| compound | symmetry | method | result |
|---|---|---|---|
| Cl6 Cs2 Ge1 Mg1 | Fm-3m | PET-MAD-S 1.6 (machine-learned potential) | unit-cell volume (40 atoms) 1118 Å³; volume per atom 27.95 Å³ |
| Cu2 Li1 Sb2 Sr1 | P-3m1 | DFT (r2SCAN) | cell volume 129.1 Å³; number of atoms in the cell 6; volume per atom 21.52 Å³ |
| Hf5Al2C3 | R-3m | SevenNet-l3i5 (machine-learned potential) | unit cell volume (hexagonal axes, Z = 3) 480.3 Å³ |
| Ag1 Ca1 O2 | C2/m | hybrid DFT (HSE06) | cell volume V (16 atoms) 217.1 Å³ |
| Au1 Co2 Cu1 O4 | P-6m2 | r2SCAN+U | volume of the unit cell (Z = 1) 83.44 Å³ |
| PbOsO3 | Fd-3m | r2SCAN+rVV10 | cell volume (Z = 16) 1095 Å³; volume per atom 13.69 Å³ |
| Cr1 Ni1 P1 | P-62m | DFT (PBEsol) | conventional cell volume 101.3 Å³; number of formula units Z 3 |
| Ge3 Lu2 Sc3 | P6_3/mcm | DFT (PBEsol) | cell volume V (16 atoms) 333.0 Å³; volume per atom 20.81 Å³ |
| Cd1 Cu1 Na1 Te2 | P-4m2 | SCAN | unit cell volume 140.4 Å³; number of formula units Z 1; volume per atom 28.08 Å³ |
| AlSbO4 | I41md | DFT (PBE) | unit cell volume 254.6 Å³; number of atoms in the cell 24; volume per atom 10.61 Å³ |
| Cr1 O6 V2 | P4_2/mnm | DFT (PBE) | unit cell volume (18 atoms) 177.8 Å³ |
| YbGeP2 | P3m1 | PET-OMat-S (machine-learned potential) | volume of the unit cell 101.4 Å³; number of atoms in the cell 4 |